Computed values

Compound & Symmetry & Method & Formation energy [eV atom⁻¹] & experiment \\
\hline
Ni$_{2}$PtZn & I4/mmm & r2SCAN meta-GGA & -0.22 & - \\
BaPd$_{3}$Sn & Imma & r2SCAN meta-GGA & -0.63 & - \\
orthorhombic vanadium pentoxide & Pmmn & r2SCAN+D4 & -2.50 & formation enthalpy -373 kcal/mol, or -2.31 eV/atom (298 K) \\
CoSi$_{3}$Tb & I4mm & r2SCAN meta-GGA & -0.64 & - \\